{"formula": "PuSn3", "sg": "Pm-3m", "xc": "PBEsol+SOC", "remark": "not the ground state", "total magnetic moment per formula unit [μB]": 4.78}
{"formula": "Na2SiB3", "sg": "#166", "xc": "r²SCAN", "total magnetic moment per formula unit [μB]": 0.00}
{"formula": "CuAlSiTe4", "sg": "#82", "xc": "r²SCAN+rVV10", "total magnetic moment per formula unit [μB]": 0.00}
{"formula": "Sc3AlO", "sg": "#221", "xc": "r²SCAN+rVV10", "total magnetic moment per formula unit [μB]": 0.00}
{"formula": "Cs2AgSbTe4", "sg": "#121", "xc": "r²SCAN+rVV10", "total magnetic moment per formula unit [μB]": 0.00}
{"formula": "Cu2Ni2Mo3O12", "sg": "C2/c", "xc": "r²SCAN+U", "remark": "the magnetic order is undecided", "total magnetic moment per formula unit [μB]": 4.00}
{"formula": "KPdGe", "sg": "#129", "xc": "r²SCAN+rVV10", "total magnetic moment per formula unit [μB]": 0.00}
{"formula": "YTi2Ga4", "sg": "I4/mmm", "xc": "r²SCAN", "total magnetic moment per formula unit [μB]": 0.00}
{"formula": "telluropalladinite (Pd9Te4)", "xc": "r²SCAN", "total magnetic moment per formula unit [μB]": 0.00}
{"formula": "CsCu2F6", "sg": "I41/amd", "xc": "r²SCAN+rVV10", "total magnetic moment per formula unit [μB]": 0.00}
{"formula": "C20H26MnN4O12S2", "sg": "#2", "xc": "r²SCAN+rVV10", "total magnetic moment per formula unit [μB]": 5.00}
{"formula": "Ba4Gd4Th12As19", "sg": "#160", "xc": "r²SCAN+rVV10", "remark": "the magnetic order is undecided", "total magnetic moment per formula unit [μB]": 14.14}
{"formula": "CrWMoO6", "sg": "#163", "xc": "r²SCAN+U", "total magnetic moment per formula unit [μB]": 6.00}
{"formula": "Fe2Pd3Au", "sg": "#65", "xc": "GGA-PBEsol", "remark": "another spin order may be lower", "total magnetic moment per formula unit [μB]": 7.06}
{"formula": "antiperovskite Ti3InN", "xc": "r²SCAN+rVV10", "total magnetic moment per formula unit [μB]": 0.00}
{"formula": "ZnVAlO4", "sg": "#74", "xc": "HSE", "remark": "other calculations of this phase find no net moment", "total magnetic moment per formula unit [μB]": 2.00}
{"formula": "SrMo2O5", "sg": "P3m1", "xc": "r²SCAN", "total magnetic moment per formula unit [μB]": 0.00}
{"formula": "EuMgTcH6", "sg": "#216", "xc": "r²SCAN", "total magnetic moment per formula unit [μB]": 6.00}
{"formula": "Ca2CoGe2", "sg": "#12", "xc": "r²SCAN", "total magnetic moment per formula unit [μB]": 0.00}
{"formula": "anti-Ruddlesden–Popper Ca4Bi2O", "xc": "r²SCAN", "total magnetic moment per formula unit [μB]": 0.00}
{"formula": "Mn2FeGa", "sg": "#44", "xc": "r²SCAN", "total magnetic moment per formula unit [μB]": 0.00}
{"formula": "K2LiAlH6", "sg": "#164", "xc": "r²SCAN", "total magnetic moment per formula unit [μB]": 0.00}
{"formula": "kawazulite (Bi2Te2Se)", "xc": "r²SCAN+rVV10", "total magnetic moment per formula unit [μB]": 0.00}
{"formula": "H2SeO3", "sg": "#2", "xc": "r²SCAN+D4", "total magnetic moment per formula unit [μB]": 0.00}
{"formula": "IrCo2Cu2Al", "sg": "#44", "xc": "HSE", "remark": "another spin order may be lower", "total magnetic moment per formula unit [μB]": 4.73}
{"formula": "Zr6O", "sg": "#162", "xc": "r²SCAN", "total magnetic moment per formula unit [μB]": 0.00}
{"formula": "PBr2Cl11", "sg": "#5", "xc": "r²SCAN+D3", "total magnetic moment per formula unit [μB]": 0.00}
{"formula": "NaLi2CrO4", "sg": "#121", "xc": "r²SCAN", "remark": "other calculations of this phase find no net moment", "total magnetic moment per formula unit [μB]": 1.00}
{"formula": "ThOF", "sg": "#216", "xc": "r²SCAN+rVV10", "remark": "the magnetic order is undecided", "total magnetic moment per formula unit [μB]": 0.65}
{"formula": "Bi24SnGeO40", "sg": "P23", "xc": "HSEsol", "total magnetic moment per formula unit [μB]": 0.00}
{"formula": "LiPdH", "sg": "#98", "xc": "r²SCAN", "total magnetic moment per formula unit [μB]": 0.00}
{"formula": "Nb4As3Se", "sg": "#187", "xc": "r²SCAN+rVV10", "total magnetic moment per formula unit [μB]": 0.00}